According to DFT (PBE), KNi2Si2(001) surface (I4/mmm) (another cut, no spin) has an E_surf of 0.51 J m⁻².
At the r2SCAN meta-GGA level, NiSiSr(101) surface (Pnma) (no spin) shows an E_surf of 0.80 J m⁻².
According to DFT (PBE), the (010) surface of WTiSi2 (P-6m2) (8.9 Å film) has an E_surf of 2.08 J m⁻².
According to WC, the (10-10) surface of NbMo2 (P-3m1) (3.9 Å film) (remark: doubtful: it includes the strain energy of another functional's geometry) has an E_surf of 3.10 J m⁻².
According to PET-OMat-S (machine-learned potential), Cu2Ni(010) surface (Immm) (9.0 Å film) has an E_surf of 1.91 J m⁻².
At the r2SCAN+rVV10 level, CoSi3Th(100) surface (I4mm) (no spin) shows an E_surf of 1.64 J m⁻².
At the optB88-vdW level, MnP-type CrP(100) surface (10.6 Å film) (remark: doubtful: it includes the strain energy of another functional's geometry) shows an E_surf of 2.79 J m⁻².
According to r2SCAN meta-GGA, BaCaNi2Si2(011) surface (Pmc2_1) (no spin) has an E_surf of 0.74 J m⁻².
At the r2SCAN+rVV10 level, Ir2NbSb(211) surface (Fm-3m) (remark: perhaps lowered by a distortion) shows an E_surf of 0.35 J m⁻².
According to r2SCAN meta-GGA, AcCu3Zn2(0001) surface (P6/mmm) has an E_surf of 1.16 J m⁻².
According to PET-MAD-S 1.6 (machine-learned potential), Mg2Te5Zn3(100) surface (Imm2) (8.8 Å film) has an E_surf of 0.35 J m⁻².
According to r2SCAN+rVV10, CsN3(110) surface (Pnma) has an E_surf of 0.18 J m⁻².
According to DFT (PBE), CaGe2HHf2(001) surface (P-4m2) has an E_surf of 0.23 J m⁻².
At the DFT (PBEsol) level, CGe3(11-20) surface (P-6m2) (9.0 Å film) shows an E_surf of -0.02 J m⁻².
At the MACE-MPA-0+D3(BJ) (machine-learned potential) level, O4SiTi(010) surface (Cmmm) (6.4 Å film) shows an E_surf of 0.99 J m⁻².
According to r2SCAN meta-GGA, AlIr2Li(110) surface (Fm-3m) has an E_surf of 2.21 J m⁻².